First-principles data

Formula; Space group; Case; Theory; Lowest antisite pair formation energy [eV]
cubic Pd6FeLa2; Fm-3m, cubic; elements: metals; r²SCAN; 0.75
Bi3AsTe6; R3m; -; r²SCAN; -0.26